[r2SCAN+rVV10] L12 TmIn3(100)/cubic ZnSe2(100) stack (remark: this method failed a lab check: work of separation): work of interfacial separation = 2.21 J m-2
[r2SCAN+rVV10] cubic LaZn(110)/hexagonal Pd2Ge(10-10) stack: work of interfacial separation = 2.87 J m-2, shortest interatomic distance across the interface = 2.51 Å, ΔΦ (film relative to the substrate) = -1.57 eV
[r2SCAN+rVV10] R-3 ZnTiO3(10-14) on F-43m ZnTe(110): work of interfacial separation = 0.55 J m-2, shortest interatomic distance across the interface = 1.98 Å, interface dipole = -0.01 eV
[r2SCAN+rVV10] P63/mmc AuSn(10-10) on Fm-3m NaCl(100) (remark: this method failed a lab check: work of separation): work of interfacial separation = 0.222 J m-2
[r2SCAN+rVV10] hexagonal CuAlO2(10-10)/cubic KMnF3(100) stack: work of interfacial separation = 1.04 J m-2, shortest interatomic distance across the interface = 1.84 Å, interface dipole = 1.98 eV
[r2SCAN+rVV10] hexagonal Pd2Ge(11-21)/trigonal Ta2C(01-11) stack: work of interfacial separation = 3.33 J m-2, shortest interatomic distance across the interface = 2.16 Å, ΔΦ (film relative to the substrate) = 0.35 eV
[r2SCAN+rVV10] cubic TiC(100)/tetragonal Mo2N(001) stack: work of interfacial separation = 4.73 J m-2, shortest interatomic distance across the interface = 2.08 Å, ΔΦ (film relative to the substrate) = 0.84 eV
[r2SCAN+rVV10] rhombohedral YI3(0001)/trigonal HfSe2(0001) stack: work of interfacial separation = 0.196 J m-2, shortest interatomic distance across the interface = 3.68 Å, interface dipole = -0.0778 eV
[r2SCAN+rVV10] hexagonal MoSe2(0001)/cubic SnF3(110) stack: work of interfacial separation = 0.204 J m-2, shortest interatomic distance across the interface = 3.10 Å, interface dipole = -0.0887 eV
[r2SCAN+rVV10] 3C-Ag(111)/trigonal Se(10-10) stack (remark: this method failed a lab check: work of separation): work of interfacial separation = 0.750 J m-2
[r2SCAN+rVV10] cubic CdS(110)/tetragonal CuInSe2(101) stack, coincidence cell 2: work of interfacial separation = 0.502 J m-2, shortest interatomic distance across the interface = 2.18 Å, interface dipole = 0.0812 eV
[r2SCAN+rVV10] Cm ScAl3N4(010) [wurtzite (11-20)] on Pmc21 AlGaN2(100) [wurtzite (11-20)]: work of interfacial separation = 4.84 J m-2, shortest interatomic distance across the interface = 1.86 Å, interface dipole = -0.966 eV
[r2SCAN+rVV10] cubic TaN(100)/body-centered cubic Mo(100) stack: work of interfacial separation = 6.01 J m-2, shortest interatomic distance across the interface = 2.12 Å, ΔΦ (film relative to the substrate) = -0.75 eV
[r2SCAN+rVV10] antifluorite Rh2P(110)/face-centered cubic Rh(110) stack: work of interfacial separation = 4.27 J m-2, shortest interatomic distance across the interface = 2.15 Å, ΔΦ (film relative to the substrate) = 0.354 eV
[r2SCAN+rVV10] cubic NaBr(100)/tetragonal PrOBr(001) stack: work of interfacial separation = 0.357 J m-2, shortest interatomic distance across the interface = 2.91 Å, interface dipole = -0.304 eV
[r2SCAN+rVV10] Cmcm LaRh(010) on P-3m1 SrZn2As2(10-11) (remark: this method failed a lab check: work of separation): work of interfacial separation = 1.37 J m-2
[r2SCAN+rVV10] hexagonal YCu5(0001)/cubic LuRh2(111) stack: work of interfacial separation = 4.23 J m-2, shortest interatomic distance across the interface = 2.56 Å, ΔΦ (film relative to the substrate) = -1.20 eV
[r2SCAN+rVV10] face-centered cubic Pt(111)/orthorhombic Ca2Si(001) stack (remark: this method failed a lab check: work of separation): work of interfacial separation = 3.33 J m-2
[r2SCAN+rVV10] Au(111) on a shcherbinaite-type V2O5(001) substrate (remark: this method failed a lab check: a work of adhesion's change between two substrates): work of separation (WoS) = 0.49 J m-2, W_adh (upper limit 2 × metal surface energy) = 0.49 J m-2, contact angle = 127 deg
[r2SCAN+rVV10] P-4m2 AlInAs2(112) [zincblende (110)] on Pmc21 InGaN2(100) [wurtzite (11-20)]: work of interfacial separation = 1.48 J m-2, shortest interatomic distance across the interface = 1.87 Å, interface dipole = 0.77 eV
[r2SCAN+rVV10] orthorhombic ScSi(010)/trigonal La2O3(01-11) stack (remark: this method failed a lab check: work of separation): work of interfacial separation = 1.55 J m-2
[r2SCAN+rVV10] tetragonal SrO2(001)/high-temperature BaSiO3(001) stack: work of interfacial separation = 0.570 J m-2, shortest interatomic distance across the interface = 2.52 Å, interface dipole = 0.570 eV
[r2SCAN+rVV10] hexagonal YB2(10-10)/rhombohedral RbTbSe2(10-14) stack (remark: this method failed a lab check: work of separation): work of interfacial separation = 1.36 J m-2
[r2SCAN+rVV10] cubic LaPt2(100)/tetragonal AlInAs2(100) [zincblende (110)] stack (remark: this method failed a lab check: work of separation): work of interfacial separation = 1.87 J m-2